DFT results

PrCu2Ge2 (space group I4/mmm), (112) surface, sites: 1 by RPA, on RPBE's structures => adsorption energy of COOH in the RPA -1.01 eV, adsorption energy of HCOO in the RPA -1.79 eV, adsorption energy of COOH less that of HCOO in the RPA 0.78 eV